At the DFT-LDA level, orthorhombic Nb₅Pb (space group #65) shows a mean density of states in a window of roughly ±0.2 eV centred on E_F of 0.836 states/eV per atom.
At the r2SCAN meta-GGA level, orthorhombic NiAu₆Zn₅ (space group #71) shows a volume-normalised absorption cross-section of a small spherical particle in water over 400–700 nm of 19 μm²/μm³ and a volume-normalised absorption cross-section of a small spherical particle in water over 700–1350 nm of 2.5 μm²/μm³.
At the PET-MAD-S 1.6 (machine-learned potential) level, rhombohedral In₃B₂NP₄ (space group #160) shows a lowest optical-branch frequency at the BZ center (negative for an imaginary mode) of 47.24 cm⁻¹.
According to r2SCAN meta-GGA, MgO (space group P63mc) has an electron density-of-states effective mass of 0.36 m0, a conduction-band effective DOS at 300 K of 5.5e+18 cm^-3, a ΔE to next CB of 1.83 eV, a hole mass of 3.1 m0, an effective hole mass for density of states calculations of 4.9 m0 and a 300 K effective density of valence-band states N_V of 2.7e+20 cm^-3.
According to r2SCAN+U, triclinic Cs₂RbNp₂O₇ (space group #2) has a V/N of 18.8 Å³ per atom.
At the r2SCAN+rVV10 level, monoclinic La₄InCl₅ (space group #12) shows a V/N of 30.6 Å³ per atom.
According to r2SCAN meta-GGA, the (110) surface plane of cubic ZnIr₂S₄ (space group #227) (S termination above Ir and, on the other side, ZnIrS₂ termination above S) has an average surface energy of the two slab faces of 1.24 J/m2 and an average of the principal surface stresses (mean of both faces, tension positive) of 0.1 N/m.
At the r2SCAN + spin-orbit coupling level, holes in BaMg2Sb2 (space group P-3m1) (remark: The undoped crystal's own electrons and holes change the coefficient by 10 μV/K or more up to 10¹⁸ per cm³ at 900 K, and the second set's often at heavier doping and lower temperature too. Those values hang on the gap, and on giving electrons and holes the same relaxation time. r2SCAN usually makes a gap too narrow. HSE06 gives these bands a gap of 1.14 eV) shows a thermoelectric power at 900 K and a carrier density of 1e+18 cm⁻³ of 529 uV/K, a thermoelectric power at 900 K and a carrier density of 1e+19 cm⁻³ of 405 uV/K, a thermoelectric power at 900 K and a carrier density of 1e+20 cm⁻³ of 220 uV/K and a thermoelectric power at 900 K and a carrier density of 1e+21 cm⁻³ of 92 uV/K.
According to r2SCAN meta-GGA, the (101) surface plane of tetragonal Ba₅CaMg₄ (space group #123) (t_film = 8.4 Å) has a theoretical band gap of 0.00 eV.
At the r2SCAN+rVV10 level, Th2OsI2 (space group R-3m) shows a closest Th–Os contact distance of 2.85 Å and a closest Th–I contact distance of 3.34 Å.
According to r2SCAN meta-GGA, LaMg3Sn2 (space group C2/m) has a tin 5p occupation number per atom of 3.7 and a Sn 5p-band center vs. E_F (occupied states) of -2.71 eV.
At the PBEsol + spin-orbit coupling level, orthorhombic Hf₃C₂N (space group #71) shows a plasma frequency of 5.7 eV, a root-mean-square Fermi velocity of 0.89 ×10⁶ m/s, a D(E_F) including both spins of 0.19 per eV per atom, an electron-phonon interaction constant λ_el-ph of 0.34, a λ_tr of 0.40 and a phonon energy at which the cumulative transport electron-phonon coupling reaches half its total of 27 meV.